Calculated properties

LaNb7O19 (space group No. 150) by DFT-r2SCAN => calculated minimum vertical gap between the valence and conduction bands 2.83 eV
C4H5ON2I (space group No. 2) by DFT-HSE06 => calculated minimum vertical gap between the valence and conduction bands 4.80 eV, calculated band gap including spin-orbit coupling 4.57 eV, calculated minimum vertical band gap in the presence of SOC 4.78 eV